Simulation summary

We ran r2SCAN on Sc₅SbSe₅ in Cm, #8 and found that its cell volume V is 500.9 Å³, its number of formula units Z is 2 and its volume per atom is 22.77 Å³.